First-principles data

r2SCAN+rVV10 gives CeScBr<sub>5</sub> in P2<sub>1</sub>/m, monoclinic a site moments (Ce) of 1.29 μB and a site moments (Sc) of 0.36 μB. r2SCAN+U gives Ba<sub>2</sub>MnO<sub>3</sub> in C2/c, monoclinic a distance to the next valence band of its spin of 0.00 eV. r2SCAN + SOC gives Rb<sub>2</sub>MgZnF<sub>6</sub> in P4/mmm, tetragonal a valence spin splitting of 0.00 meV, a valence spin splitting coefficient α of 0.00 eV Å, a conduction spin splitting of 0.00 meV and a conduction spin splitting coefficient α of 0.00 eV Å. PET-MAD-S 1.6 (machine-learned potential) predicts that Ba<sub>2</sub>Cl<sub>5</sub> in Ibam, orthorhombic has a bulk modulus of 34 GPa. r2SCAN+U gives MnCrTi(PO<sub>4</sub>)<sub>3</sub> in R3c, rhombohedral an electrons per atom (filled shells, Mn 3d) of 5.1, a band centre from the valence band top (filled shells, Mn 3d) of -2.32 eV, an electrons per atom (filled shells, Cr 3d) of 4.0, a band centre from the valence band top (filled shells, Cr 3d) of -2.30 eV, an electrons per atom (filled shells, Ti 3d) of 1.9 and a band centre from the valence band top (filled shells, Ti 3d) of -4.84 eV. PET-OMat-S (machine-learned potential) predicts that NbAs<sub>2</sub> in C2/m, monoclinic (+1.5% isotropic strain within the (100) plane) has a lowest optical phonon at the zone centre (negative if imaginary) of 125.9 cm⁻¹. r2SCAN predicts that Li<sub>2</sub>SrZnF<sub>6</sub> in R3, rhombohedral has an electron mass (in the ab plane) of 0.63 m_e and an electron mass (along c) of 0.60 m_e. r2SCAN gives Ba<sub>4</sub>N<sub>12</sub>Te in R-3, rhombohedral a shear modulus of 18.9 GPa, a Young's modulus of 47.2 GPa, a Poisson ratio of 0.25, a density of 4.14 g/cm³, a hydrostatic bulk modulus of 29.9 GPa and a universal anisotropy index of 0.45. PBEsol predicts that PbSi<sub>3</sub>O<sub>8</sub> in P2/m, monoclinic has a volume of 9.2 Å³ per atom. HSE06 + SOC predicts that negative charge carriers (e⁻) in ThSiS in I4/mmm, tetragonal has a Seebeck coefficient at 900 K (doping 1e+18 per cm³) of 55 μV/K, a Seebeck coefficient at 900 K (doping 1e+19 per cm³) of 55 μV/K and a Seebeck coefficient at 900 K (doping 1e+20 per cm³) of 50 μV/K. r2SCAN+rVV10 with HSE06 band edges gives a sulfur vacancy (VS) in W<sub>3</sub>Se<sub>4</sub>S<sub>2</sub> in P-6m2, hexagonal (under the most favorable growth conditions for the defect) (remark: further charges may be stable; The perfect crystal gains by a distortion that a defect or a carrier set off in another calculation, so it is probably unstable at 0 K, and these numbers are for the undistorted form) a formation energy with Fermi level at valence band top (charge 0) of 2.34 eV, a formation energy with Fermi level at valence band top (charge -1) of 3.24 eV and a formation energy with Fermi level at valence band top (charge -2) of 4.92 eV. r2SCAN gives Mg3Pd in P63/mmc a mean Bader basin volume (Mg) of 8.1 Å³ and a mean Bader basin volume (Pd) of 53.3 Å³. r2SCAN gives Ca<sub>2</sub>Pt<sub>3</sub>InSi<sub>4</sub> in P-4m2, tetragonal a unscreened plasma energy of free electrons of 5.22 eV, a least unscreened plasma energy over polarisations of 4.16 eV, a lowest plasmon of 16.45 eV, a plasmonic quality −ε1/ε2 at 633 nm of 0.46, a sunlight absorbed by an opaque piece of 41 % and a daylight through a 10 nm film of 42 %. r2SCAN+rVV10 gives CaPbBr<sub>4</sub> in P2/m, monoclinic a hole mass (at 12° from the normal to the ab plane) of 0.59 m_e, a hole mass (at 12° from a) of 2.7 m_e and a hole mass (along b) of 3.4 m_e. r2SCAN gives NbMoRh6 in P-6m2 a bulk modulus of 285 GPa. r2SCAN+rVV10 gives monoclinic GeP (600 K) a lattice thermal conductivity within one 100 nm grain (a) of 2.0 W/(m K), a lattice thermal conductivity within one 100 nm grain (b) of 14 W/(m K) and a lattice thermal conductivity within one 100 nm grain (c) of 3.0 W/(m K). r2SCAN + SOC predicts that SnTeSe<sub>4</sub> in C2/m, monoclinic (remark: The undoped crystal's own electrons and holes change the coefficient by 10 μV/K or more up to 10¹⁸ per cm³ at 300 K, up to 10¹⁹ at 600 K and up to 10²⁰ at 900 K, and the second set's often at heavier doping and lower temperature too. Those values, of which some even have their sign reversed, hang on the gap, and on giving electrons and holes the same relaxation time. r2SCAN usually makes a gap too narrow. HSE06 gives these bands a gap of 0.47 eV) has a undoped conductivity over relaxation time (third, 300 K) of 0.024 ×10¹⁸ per Ω m s, a undoped conductivity over relaxation time (third, 600 K) of 0.55 ×10¹⁸ per Ω m s and a undoped conductivity over relaxation time (third, 900 K) of 1.9 ×10¹⁸ per Ω m s. r2SCAN gives Ba<sub>2</sub>GeO<sub>4</sub> in P2<sub>1</sub>/m, monoclinic a bulk over shear modulus of 2.75, a longitudinal sound speed of 3.73 km/s, a transverse sound speed of 1.85 km/s, a mean sound speed of 2.07 km/s, a Debye temperature of 235 K and a minimum lattice thermal conductivity of 0.60 W/(m K). r2SCAN+rVV10 gives Tl<sub>3</sub>MgPu<sub>2</sub>S<sub>6</sub> in C2/m, monoclinic an energy above hull of 25 meV/atom, a cohesive energy of 4.24 eV/atom, a density of 7.21 g/cm³ and a formation energy with spin-orbit coupling of -1.313 eV/atom. r2SCAN gives Ba<sub>2</sub>Ag<sub>3</sub>P<sub>4</sub> in Ibam, orthorhombic an interband ε2 (0.5 eV) of 8.9, an interband ε2 (0.75 eV) of 3.5, an interband ε2 (1 eV) of 2.6, an interband ε2 (1.25 eV) of 4.1, an interband ε2 (1.5 eV) of 4.6 and an interband ε2 (2 eV) of 5.6. PBEsol gives Na2MnSnI6 in R3 a lattice constant a of 7.755 Å, a lattice constant c of 20.67 Å, a density of 4.540 g/cm³ and a mean distance to the nearest neighbour of 2.942 Å. r2SCAN predicts that Ti<sub>3</sub>PdPt<sub>2</sub>Zn<sub>2</sub>Al in Amm2, orthorhombic (remark: metallic, and in good metals electrons carry most of the heat) has a bulk over shear modulus of 2.12, a longitudinal sound speed of 5.26 km/s, a transverse sound speed of 2.83 km/s, a mean sound speed of 3.16 km/s, a Debye temperature of 381 K and a minimum lattice thermal conductivity of 1.0 W/(m K). r2SCAN predicts that PbSb2O6-type SrSb<sub>2</sub>O<sub>6</sub> in P-31m, trigonal has a density of 5.42 g/cm³, an energy above competing phases of -104 meV/atom and a cohesive energy of 4.74 eV/atom. r2SCAN+rVV10 gives β-Si<sub>3</sub>N<sub>4</sub> (10-10) (remark: may be polar) a surface energy of 2.82 J/m². Measurements on Si3N4 (phase not stated) find a mean surface energy of 1.8 J/m² (clean powder).